Simulation summary

When Tl2SCl4Br2 [I4/mmm] is calculated with PBEsol, the conventional cell volume is 467.8 Å³, the number of atoms in the cell is 18 and the volume per atom is 25.99 Å³.